Simulation summary

PET-OMAD run on BaTa2O6 (P4/mmm) finished: temperature derivative of pressure at constant volume and 300 K from a machine-learned interatomic potential = 3.22 MPa/K
PET-OMAD run on TiTc2Al intermetallic (Fm-3m, No. 225) finished: temperature derivative of pressure at constant volume and 300 K from a machine-learned interatomic potential = 4.36 MPa/K
PET-OMAD run on Zr2GeAs (Cmcm, No. 63) finished: temperature derivative of pressure at constant volume and 300 K from a machine-learned interatomic potential = 4.56 MPa/K
PET-OMAD run on TcYGeSi (Cmcm, No. 63) finished: temperature derivative of pressure at constant volume and 300 K from a machine-learned interatomic potential = 3.17 MPa/K
PET-MAD run on LaAgC2O6 (R3, No. 146) finished: temperature derivative of pressure at constant volume and 300 K from a machine-learned interatomic potential = 3.21 MPa/K
PET-OMat run on UCsSbO6 (Imma, No. 74) finished: temperature derivative of pressure at constant volume and 300 K from a machine-learned interatomic potential = 1.40 MPa/K
PET-OMat run on Pa (Fm-3m, No. 225) finished: temperature derivative of pressure at constant volume and 300 K from a machine-learned interatomic potential = 1.80 MPa/K
PET-MAD run on LaZnPO (P4/nmm) finished: temperature derivative of pressure at constant volume and 300 K from a machine-learned interatomic potential = 2.29 MPa/K